Calculated properties

crystal & space group & method & result \\
\hline
CuCrO$_{2}$ & C2/m, no. 12 & r2SCAN+U & electron density of states mass 1.6 m_e; effective density of conduction states at 300 K 5.2e+19 per cm³; distance to the next conduction band of its spin 0.55 eV; hole mass 3.3 m_e; hole density of states mass 9.5 m_e; effective density of valence states at 300 K 7.4e+20 per cm³ \\
cubic perovskite CsCaBr$_{3}$ & - & r2SCAN+rVV10 & electron density of states mass 0.46 m_e; effective density of conduction states at 300 K 7.7e+18 per cm³; distance to the next conduction band 0.01 eV; hole mass 1.8 m_e; hole density of states mass 7.0 m_e; effective density of valence states at 300 K 4.6e+20 per cm³ \\
C$_{14}$H$_{18}$Ag$_{2}$Br$_{4}$N$_{2}$ & P2$_{1}$/c, no. 14 & r2SCAN+rVV10 & electron density of states mass 7.8 m_e; effective density of conduction states at 300 K 5.4e+20 per cm³; distance to the next conduction band 0.00 eV; hole mass 17 m_e; hole density of states mass 12 m_e; effective density of valence states at 300 K 1.1e+21 per cm³ \\
C10H10N2O6 & P21/c & r2SCAN+rVV10 & electron density of states mass 8.9 m_e; effective density of conduction states at 300 K 6.7e+20 per cm³; distance to the next conduction band 0.00 eV; hole mass 3.7 m_e; hole density of states mass 4.0 m_e; effective density of valence states at 300 K 2e+20 per cm³ \\
Al2SiS & I-42d & r2SCAN meta-GGA & electron density of states mass 0.59 m_e; effective density of conduction states at 300 K 1.1e+19 per cm³; distance to the next conduction band 0.00 eV; hole mass 0.70 m_e; hole density of states mass 2.1 m_e; effective density of valence states at 300 K 7.9e+19 per cm³ \\
12R-PbI2 & R-3m & r2SCAN+rVV10 & electron density of states mass 0.49 m_e; effective density of conduction states at 300 K 8.7e+18 per cm³; distance to the next conduction band 0.01 eV; hole mass 1.1 m_e; hole density of states mass 1.1 m_e; effective density of valence states at 300 K 2.7e+19 per cm³ \\
C$_{12}$H$_{13}$ClN$_{2}$OS & P-1, no. 2 & r2SCAN+rVV10 & electron density of states mass 9.6 m_e; effective density of conduction states at 300 K 7.5e+20 per cm³; distance to the next conduction band 0.01 eV; hole mass 42 m_e; hole density of states mass 15 m_e; effective density of valence states at 300 K 1.5e+21 per cm³ \\
C$_{30}$H$_{24}$CoN$_{4}$O$_{8}$ & P-1, no. 2 & r2SCAN+rVV10 & electron density of states mass 7.0 m_e; effective density of conduction states at 300 K 4.6e+20 per cm³; distance to the next conduction band of its spin 0.20 eV; distance to the conduction bottom of the other spin 0.04 eV; hole mass 18 m_e; hole density of states mass 8.7 m_e \\
SrCa2BN3 & P4/mmm & r2SCAN meta-GGA & electron density of states mass 0.40 m_e; effective density of conduction states at 300 K 6.4e+18 per cm³; distance to the next conduction band 0.89 eV; hole mass 0.80 m_e; hole density of states mass 2.7 m_e; effective density of valence states at 300 K 1.1e+20 per cm³ \\
hexahydroborite (Ca[B(OH)$_{4}$]$_{2}$·2H$_{2}$O) & - & r2SCAN+rVV10 & electron density of states mass 0.55 m_e; effective density of conduction states at 300 K 1e+19 per cm³; distance to the next conduction band 2.01 eV; hole mass 4.5 m_e; hole density of states mass 5.1 m_e; effective density of valence states at 300 K 2.9e+20 per cm³ \\
Rb3PrTb2S6 & C2/m & r2SCAN+rVV10 & electron density of states mass 1.3 m_e; effective density of conduction states at 300 K 3.9e+19 per cm³; distance to the next conduction band 0.38 eV; hole mass 0.90 m_e; hole density of states mass 1.8 m_e; effective density of valence states at 300 K 5.9e+19 per cm³ \\
Rb$_{2}$TeI$_{2}$Br$_{4}$ & I4/mmm, no. 139 & r2SCAN+rVV10 & electron density of states mass 0.90 m_e; effective density of conduction states at 300 K 2.1e+19 per cm³; distance to the next conduction band 1.26 eV; hole mass 1.0 m_e; hole density of states mass 1.2 m_e; effective density of valence states at 300 K 3.2e+19 per cm³ \\
C15H17Cl2NO2 & P-1 & r2SCAN+rVV10 & electron density of states mass 13 m_e; effective density of conduction states at 300 K 1.2e+21 per cm³; distance to the next conduction band 0.03 eV; hole mass 7.8 m_e; hole density of states mass 9.2 m_e; effective density of valence states at 300 K 7e+20 per cm³ \\
K$_{3}$Sb$_{4}$O$_{10}$(BO$_{3}$) & P-1, no. 2 & r2SCAN meta-GGA & electron density of states mass 0.44 m_e; effective density of conduction states at 300 K 7.2e+18 per cm³; distance to the next conduction band 0.67 eV; hole mass 9.7 m_e; hole density of states mass 9.6 m_e; effective density of valence states at 300 K 7.4e+20 per cm³ \\
KCaNpBr$_{6}$ & P-31c, no. 163 & r2SCAN+rVV10 & electron density of states mass 24 m_e; effective density of conduction states at 300 K 2.9e+21 per cm³; distance to the next conduction band of its spin 0.00 eV; hole density of states mass 15 m_e; effective density of valence states at 300 K 1.5e+21 per cm³; distance to the next valence band of its spin 0.00 eV \\
C$_{4}$H$_{12}$Cu$_{3}$N$_{20}$ & P-1, no. 2 & r2SCAN+rVV10 & electron density of states mass 11 m_e; effective density of conduction states at 300 K 9.3e+20 per cm³; distance to the next conduction band of its spin 0.03 eV; hole mass 15 m_e; hole mass within layers 11 m_e; hole density of states mass 8.5 m_e \\
C$_{10}$H$_{30}$N$_{4}$NiO$_{6}$ & P-1, no. 2 & r2SCAN+rVV10 & electron density of states mass 12 m_e; effective density of conduction states at 300 K 1e+21 per cm³; distance to the next conduction band of its spin 0.30 eV; distance to the conduction bottom of the other spin 0.68 eV; hole mass 28 m_e; hole density of states mass 11 m_e \\
C9H12N2O & P21 & r2SCAN+rVV10 & electron density of states mass 6.8 m_e; effective density of conduction states at 300 K 4.5e+20 per cm³; distance to the next conduction band 0.00 eV; hole mass 7.6 m_e; hole density of states mass 16 m_e; effective density of valence states at 300 K 1.6e+21 per cm³ \\
antifluorite Li$_{2}$Se & - & r2SCAN meta-GGA & electron density of states mass 0.81 m_e; effective density of conduction states at 300 K 1.8e+19 per cm³; distance to the next conduction band 3.27 eV; hole mass 1.0 m_e; hole density of states mass 3.3 m_e; effective density of valence states at 300 K 1.5e+20 per cm³ \\
VO$_{2}$(M) & - & r2SCAN+U & electron density of states mass 1.8 m_e; effective density of conduction states at 300 K 6.1e+19 per cm³; distance to the next conduction band of its spin 0.00 eV; distance to the conduction bottom of the other spin 0.92 eV; hole mass 3.1 m_e; hole density of states mass 2.7 m_e \\
MnFe$_{3}$Te$_{4}$ & Cm, no. 8 & r2SCAN meta-GGA & electron density of states mass 3.5 m_e; effective density of conduction states at 300 K 1.7e+20 per cm³; distance to the next conduction band of its spin 0.12 eV; hole mass 2.0 m_e; hole density of states mass 3.3 m_e; effective density of valence states at 300 K 1.5e+20 per cm³ \\
anhydrous copper nitroprusside (CuFe(NO)(CN)$_{5}$) & - & r2SCAN meta-GGA & electron density of states mass 17 m_e; effective density of conduction states at 300 K 1.8e+21 per cm³; distance to the next conduction band of its spin 0.24 eV; hole mass 40 m_e; hole density of states mass 13 m_e; effective density of valence states at 300 K 1.2e+21 per cm³ \\
KSi$_{2}$O$_{3}$N & P6$_{3}$22, no. 182 & r2SCAN meta-GGA & electron density of states mass 0.48 m_e; effective density of conduction states at 300 K 8.3e+18 per cm³; distance to the next conduction band 1.65 eV; hole mass 2.6 m_e; hole density of states mass 7.9 m_e; effective density of valence states at 300 K 5.6e+20 per cm³ \\
BaSrAgSb & F-43m, no. 216 & r2SCAN+rVV10 & electron density of states mass 1.0 m_e; effective density of conduction states at 300 K 2.6e+19 per cm³; distance to the next conduction band 0.68 eV; hole mass 0.21 m_e; hole density of states mass 1.1 m_e; effective density of valence states at 300 K 3e+19 per cm³ \\